DFT results

Sn3Ge3Se2Te4 in No. 8; AM05; unit cell volume: 656.4 Å³; number of atoms in the cell: 24
cubic magnesium stannide; revTPSS; unit cell volume: 311.0 Å³; number of atoms in the cell: 12